Computed values

crystal, space group, method, remark, result
rhombohedral PtSr₄O₆, "R3̄c, no. 167", r2SCAN, -, elastic constant (C11) 164 GPa; elastic constant (C12) 71.4 GPa; elastic constant (C13) 65.5 GPa; elastic constant (C33) 219 GPa; elastic constant (C44) 59.2 GPa; elastic constant (C14) 7.2 GPa
Sc4CoNi2Zn, R-3m, r2SCAN, -, elastic constant (C11) 171 GPa; elastic constant (C12) 66.5 GPa; elastic constant (C13) 61.7 GPa; elastic constant (C33) 171 GPa; elastic constant (C44) 54.2 GPa; elastic constant (C14) -4.3 GPa
ZrOSCl6, P21/c, r2SCAN+rVV10, elastically unstable, elastic constant (C44) 2.3 GPa; elastic constant (C55) 5.7 GPa; elastic constant (C66) -2.1 GPa; elastic constant (C15) -0.6 GPa; elastic constant (C25) 0.0 GPa; elastic constant (C35) 2.5 GPa
orthorhombic CsBe₄B₃O₉, "Pnma, no. 62", r2SCAN, -, elastic constant (C11) 146 GPa; elastic constant (C12) 77.4 GPa; elastic constant (C13) 55.7 GPa; elastic constant (C22) 208 GPa; elastic constant (C23) 63.1 GPa; elastic constant (C33) 78.9 GPa